- monoclinic SrMgP3O2N5 (P21/c), (10-2) slab, terminated by PN over O, from the bulk band edges: HSE06 surface ionization potential 6.25 eV
- perovskite FeTiO3, (110) slab, terminated by Fe over O and O, from the bulk band edges: r2SCAN+U surface ionization potential 5.69 eV
- tetragonal KLi2F3 (I4/mmm), (100) slab, d_slab = 9.4 Å: LDA surface ionization potential 7.35 eV
- monoclinic Sn2OF5 (C2/m), (001) slab: r2SCAN surface ionization potential 7.05 eV
- monoclinic KCu2PaSe4 (C2/m), (001) slab: r2SCAN surface ionization potential 3.12 eV
- hexagonal Y2AgAuS4 (P-6m2), (0001) slab, terminated by half a plane of Ag over S, from the bulk band edges: r2SCAN+rVV10 surface ionization potential 5.26 eV